Computed values

Pr2Fe3Co6Si9 (I4/mmm) by r²SCAN -> density 6.83 g/cm³, energy above competing phases 19 meV/atom, states at Fermi level 0.32 per eV per atom
Ti2FeRe (P4/mmm) by GGA-PBEsol -> density 10.26 g/cm³, mean distance to the nearest neighbour 2.609 Å, mean distance from Re to its 8 nearest neighbours 2.609 Å, mean distance from Fe to its 8 nearest neighbours 2.609 Å
GdZnBr5 (P4/n) by r2SCAN+rVV10 -> density 4.78 g/cm³, energy above competing phases 51 meV/atom, cohesive energy 3.50 eV/atom
SrPt2Zn3 (P6/mmm) by r²SCAN -> density 10.17 g/cm³, cohesive energy 3.59 eV/atom, states at Fermi level 0.38 per eV per atom
Ca4Ga3Si5 (P-6m2) by r²SCAN -> density 3.35 g/cm³, energy above competing phases 26 meV/atom, cohesive energy 3.83 eV/atom, states at Fermi level 0.28 per eV per atom
AlRhO3 (C2/m) by r²SCAN -> density 5.60 g/cm³, energy above competing phases 72 meV/atom, cohesive energy 5.54 eV/atom
NbRh (P4/mmm) by r²SCAN -> density 10.40 g/cm³, energy above competing phases -3 meV/atom, cohesive energy 6.39 eV/atom, states at Fermi level 0.79 per eV per atom
Rb2CaF4 (I4/mmm) by r²SCAN -> density 3.48 g/cm³, energy above competing phases 6 meV/atom, cohesive energy 4.49 eV/atom
LiSn (P4/mmm) by GGA-PBEsol -> density 5.16 g/cm³, states at Fermi level 0.32 per eV per atom
NbO2 (P6_3/mmc) by r²SCAN -> density 5.44 g/cm³, cohesive energy 6.47 eV/atom, states at Fermi level 0.45 per eV per atom; vs observed: NbO2 (tetragonal, I41/a): density = 5.9 g/cm³ (theoretical density), cohesive energy = 6.9272 eV per atom (0 K)
gamma-SnF2 (P41212) by r2SCAN+rVV10 -> density 5.00 g/cm³, energy above competing phases 9 meV/atom, cohesive energy 4.18 eV/atom; vs observed: SnF2 (C2/c): cohesive energy = 3.81 eV per atom (heats of formation); SnF2 (monoclinic, C2/c): density = 4.87 g/cm³ (single crystal)
NaYSi2O4(OH)4 (I-4) by r2SCAN+rVV10 -> density 3.38 g/cm³, cohesive energy 5.33 eV/atom
NaAgWO4 (P2_1) by r²SCAN -> density 5.88 g/cm³, energy above competing phases 53 meV/atom, cohesive energy 5.15 eV/atom
K2Si2O5 (R32) by r²SCAN -> density 2.39 g/cm³, energy above competing phases -17 meV/atom, cohesive energy 5.54 eV/atom; vs observed: K2Si2O5 (phase not stated): density = 2.456 g/cm³ (298 K)
Rb2CrF6 (P-3m1) by r2SCAN+rVV10 -> density 4.12 g/cm³, cohesive energy 4.27 eV/atom
CaHgO2 (R-3m) by r2SCAN+rVV10 -> density 6.68 g/cm³, cohesive energy 4.12 eV/atom
KSbO2 (C2/c) by r2SCAN+rVV10 -> density 4.43 g/cm³, energy above competing phases -34 meV/atom, cohesive energy 4.05 eV/atom
natalyite (NaVSi2O6) by r²SCAN -> density 3.52 g/cm³, energy above competing phases -36 meV/atom, cohesive energy 6.04 eV/atom
MnPd2As (I4/mmm) by r²SCAN -> density 9.38 g/cm³, cohesive energy 3.94 eV/atom, states at Fermi level 0.525 per eV per atom
LiTlO (P3m1) by rev-vdW-DF2 -> density 7.80 g/cm³, energy above competing phases 110 meV/atom
antiperovskite Ca3PbO, non-spin-polarized by r²SCAN -> density 5.04 g/cm³, cohesive energy 4.15 eV/atom
rock-salt NaI by r²SCAN -> density 3.69 g/cm³, energy above competing phases -795 meV/atom, cohesive energy 2.65 eV/atom; vs observed: density = 3.67 g/cm³, cohesive energy = 120 kcal/mol, or 2.602 eV per atom
fcc Cu, (001) in-plane biaxial strain of -0.8% by GGA-PBEsol -> density 9.364 g/cm³, mean distance to the nearest neighbour 2.500 Å, shortest distance from Cu to its first shell of neighbours 2.500 Å, longest distance from Cu to its first shell of neighbours 2.525 Å, strain normal to the (001) plane 1.158 %; vs observed: unstrained Cu (Fm-3m): density = 8900 kg/m³ (300 K)
HgMnF4 (I4_1md) by r²SCAN -> density 6.26 g/cm³, energy above competing phases 123 meV/atom, cohesive energy 3.43 eV/atom
LiPt2 (Fm-3m) by r²SCAN -> density 15.24 g/cm³, cohesive energy 4.37 eV/atom, states at Fermi level 0.68 per eV per atom
Mn5Fe2S8 (P-42m) by r²SCAN -> density 3.35 g/cm³, cohesive energy 4.16 eV/atom
PtRh2O4 (R-3m) by r²SCAN -> density 9.35 g/cm³, energy above competing phases 102 meV/atom, cohesive energy 4.71 eV/atom, states at Fermi level 0.57 per eV per atom
KPd2Si2 (I4/mmm) by GGA-PBEsol -> density 5.58 g/cm³, states at Fermi level 0.47 per eV per atom
PbBi2Se4 (R3m) by r2SCAN+rVV10 -> density 7.63 g/cm³, energy above competing phases 46 meV/atom, cohesive energy 3.17 eV/atom, states at Fermi level 0.00 per eV per atom
SmRhGe (Pnma) by GGA-PBE -> density 9.14 g/cm³, energy above competing phases -22 meV/atom, states at Fermi level 0.56 per eV per atom
FeRhAs4 (P2/m) by r²SCAN -> density 7.77 g/cm³, energy above competing phases 31 meV/atom, cohesive energy 3.93 eV/atom, states at Fermi level 0.28 per eV per atom
TlCl (P6_3/mmc) by r2SCAN+rVV10 -> density 6.25 g/cm³, energy above competing phases 49 meV/atom, cohesive energy 3.00 eV/atom; vs observed: TlCl (Pm-3m): cohesive energy = 121.7 kcal/mol; TlCl (cubic, Pm-3m): density = 7 g/cm³ (293 K)